With r2SCAN meta-GGA, we obtain for triclinic Zn₂P₂S₆ (space group No. 2) an energy of exfoliation of 4.2 meV/Å². With r2SCAN+D4, we obtain for monoclinic ordered WTe₀.₅Se₀.₅S (space group No. 6) an energy of exfoliation of 22.7 meV/Å².